DFT results

| Crystal | Symmetry | Case | Theory | Remark | Result |
|---|---|---|---|---|---|
| Ba2BiInS5 | Cmc21 | Bi on Ba's site, site 4a at 0 0.11 0, in the growth that favours it most | r²SCAN+rVV10 with HSE06 band edges | - | defect formation energy at mid-gap 0.30 eV |
| AcIClF | R3m | - | r²SCAN shifted to the HSE06 gap with spin–orbit coupling | - | long-wavelength index of refraction 1.90; electronic part of the relative permittivity (εel) 3.61; optical constant n at 589 nm 1.94; double refraction at long wavelengths 0.016; birefringence Δn at 589 nm 0.017; Vd 30 |
| Ag2TeS3 | Cc | - | r2SCAN meta-GGA | - | vibrational contribution to the free energy at 50 K 26 meV atom⁻¹; vibrational contribution to the free energy at 100 K 19 meV atom⁻¹; vibrational contribution to the free energy at 200 K -8 meV atom⁻¹; vibrational contribution to the free energy at 298 K -45 meV atom⁻¹; vibrational contribution to the free energy at 600 K -203 meV atom⁻¹; vibrational contribution to the free energy at 1000 K -473 meV atom⁻¹ |
| Li4CoSiO6 | C2 | - | r²SCAN+U | - | number of electrons in occupied 3d states per Co atom 7.0; occupied Co 3d band centre relative to the VBM -3.39 eV; number of electrons in occupied 3p states per Si atom 0.8; occupied Si 3p band centre relative to the VBM -4.89 eV; number of electrons in occupied 2p states per O atom 5.1; occupied O 2p band centre relative to the VBM -2.81 eV |
| MgZr3Ni8 | Cm | neutral Mg-on-Ni antisite (site 4 of 4), 36-atom cell, from the pure elements | TM | doubtful: it includes the strain energy of another functional's geometry | ΔEf 1.3 eV |
| cubic ScNiBi (110)/tetragonal HfO2 (100) | - | - | r²SCAN+rVV10 with HSE06 band edges | - | band offset VBM(ScNiBi) − VBM(HfO2) 5.06 eV; band offset CBM(ScNiBi) − CBM(HfO2) -1.04 eV |
| AgGaSnSe4 | I-4 | - | r²SCAN+rVV10 | - | bulk elastic modulus 35 GPa |
| Ag5In2Ga2 | C2/m | - | r2SCAN meta-GGA | - | heat of formation 0.0 eV atom⁻¹ |